Simulation summary

- AuGaTe2 in P1: r2SCAN-L (remark: doubtful: it relaxed to a cell whose proportions differ from the given one's by over 8%) unit cell volume 250.8 Å³, number of atoms in the cell 8